DFT results

Ti-Au-Zn compound TiAuZn in P6₃/mmc, no. 194 | DFT (r2SCAN) | elastic stiffness constant C11: 262 GPa | elastic stiffness constant C12: 114 GPa | elastic stiffness constant C13: 86.8 GPa | elastic stiffness constant C33: 153 GPa | elastic stiffness constant C44: 32.0 GPa
Sr-Ni-Sn compound SrNi₂Sn₂ in C2/m, no. 12 | DFT (r2SCAN) (remark: elastically unstable) | elastic stiffness constant C46: -31.8 GPa
Nb-Mn compound Nb₃Mn in Cmcm, no. 63 | DFT (r2SCAN) | elastic stiffness constant C44: 43.0 GPa | elastic stiffness constant C55: 49.4 GPa | elastic stiffness constant C66: 66.9 GPa
La-Ag-Zn-Al compound La₄Ag₂ZnAl in R3̄m, no. 166 | DFT (r2SCAN) | elastic stiffness constant C11: 79.6 GPa | elastic stiffness constant C12: 41.4 GPa | elastic stiffness constant C13: 32.5 GPa | elastic stiffness constant C33: 87.7 GPa | elastic stiffness constant C44: 15.8 GPa | elastic stiffness constant C14: -9.7 GPa
Cu2VGe in P4/mmm | DFT (r2SCAN) | elastic stiffness constant C11: 203 GPa | elastic stiffness constant C12: 115 GPa | elastic stiffness constant C13: 94.2 GPa | elastic stiffness constant C33: 203 GPa | elastic stiffness constant C44: 82.3 GPa | elastic stiffness constant C66: 112 GPa
AlSiP₃ in Pnma, no. 62 | DFT (r2SCAN) | elastic stiffness constant C44: 68.2 GPa | elastic stiffness constant C55: 71.4 GPa | elastic stiffness constant C66: 61.0 GPa
Ca₆InO₈ (calcium indium oxide) in Fm3̄m, no. 225 | DFT (r2SCAN) | elastic stiffness constant C11: 191 GPa | elastic stiffness constant C12: 62.4 GPa | elastic stiffness constant C44: 60.5 GPa
La2AgSi3 in Fmmm | DFT (r2SCAN) | elastic stiffness constant C11: 188 GPa | elastic stiffness constant C12: 51.8 GPa | elastic stiffness constant C13: 54.9 GPa | elastic stiffness constant C22: 125 GPa | elastic stiffness constant C23: 49.6 GPa | elastic stiffness constant C33: 190 GPa
Mg₂PdO₄ (magnesium palladium oxide) in Cmmm, no. 65 | DFT (r2SCAN) | elastic stiffness constant C11: 207 GPa | elastic stiffness constant C12: 65.2 GPa | elastic stiffness constant C13: 43.1 GPa | elastic stiffness constant C22: 242 GPa | elastic stiffness constant C23: 66.0 GPa | elastic stiffness constant C33: 330 GPa
Mg5Al2Sb6 in Pbam | r²SCAN+rVV10 | elastic stiffness constant C44: 1.4 GPa | elastic stiffness constant C55: 11.3 GPa | elastic stiffness constant C66: 24.6 GPa
cubic perovskite strontium metasilicate | DFT (r2SCAN) | elastic stiffness constant C11: 354 GPa | elastic stiffness constant C12: 167 GPa | elastic stiffness constant C44: 239 GPa
La₆Ge₂Sb₃Te in C2/m, no. 12 | r²SCAN+rVV10 | elastic stiffness constant C46: -8.8 GPa